{"formula": "Si0.5Ge0.5/Si0.875Ge0.125 on Si0.5Ge0.5(001)", "xc": "HSE06+SOC", "CBO (second layer relative to the first layer) [eV]": -0.341, "VBO (first layer relative to the second layer) [eV]": 0.205, "theoretical band gap of the first layer [eV]": 0.968, "theoretical band gap of the second layer [eV]": 0.833}
{"formula": "Al₀.₆₂₅Ga₀.₃₇₅N/In₀.₁₂₅Al₀.₈₇₅N heterojunction grown on AlN(0001)", "xc": "HSE06+SOC", "CBO (second layer relative to the first layer) [eV]": -0.179, "theoretical band gap of the first layer [eV]": 4.692, "theoretical band gap of the second layer [eV]": 4.462}
{"formula": "LaGaO₃/AgTaO₃ heterojunction grown on AgTaO₃(001)", "xc": "a dielectric-dependent hybrid+SOC", "remark": "this method failed a lab check: barrier for electrons", "CBO (second layer relative to the first layer) [eV]": -1.735}
{"formula": "Zn₀.₁₈₇₅Cd₀.₈₁₂₅Se₀.₅₆₂₅Te₀.₄₃₇₅/Hg₀.₆₂₅Mg₀.₃₇₅Se heterojunction grown on GaSb(001)", "xc": "HSE06+SOC", "CBO (second layer relative to the first layer) [eV]": -0.608, "VBO (first layer relative to the second layer) [eV]": 0.327, "theoretical band gap of the first layer [eV]": 1.203, "theoretical band gap of the second layer [eV]": 0.922}
{"formula": "GaAs₀.₅₆₂₅Sb₀.₄₃₇₅/In₀.₁₂₅Al₀.₆₂₅Ga₀.₂₅As heterojunction grown on GaAs(001)", "xc": "HSE06+SOC", "CBO (second layer relative to the first layer) [eV]": 0.0955, "VBO (first layer relative to the second layer) [eV]": 0.891, "theoretical band gap of the first layer [eV]": 0.866, "theoretical band gap of the second layer [eV]": 1.85}
{"formula": "PbTiO₃/SrSn₀.₅Ti₀.₅O₃ heterojunction grown on SrTiO₃(001)", "xc": "a dielectric-dependent hybrid+SOC", "remark": "this method failed a lab check: barrier for electrons", "CBO (second layer relative to the first layer) [eV]": 1.378}
{"formula": "PbTiO3/CaHf0.25Sn0.75O3 on LSAT(001)", "xc": "a dielectric-dependent hybrid+SOC", "remark": "this method failed a lab check: barrier for electrons", "CBO (second layer relative to the first layer) [eV]": 1.76}
{"formula": "In₀.₁₂₅Ga₀.₈₇₅P₀.₉₃₇₅Sb₀.₀₆₂₅/Ge heterojunction grown on GaAs(110)", "xc": "HSE06+SOC", "remark": "this method failed a lab check: barrier for electrons", "CBO (second layer relative to the first layer) [eV]": -0.253}